Computed values

compound, method, remark, "vibrational specific heat (harmonic, T = 500 K) [J/g·K]", "vibrational specific heat (harmonic, T = 600 K) [J/g·K]"
amorphous Ta₀.₇₇Al₀.₂₃O₂.₂₇, r2SCAN+rVV10, a learned potential made the glass, 0.390, 0.406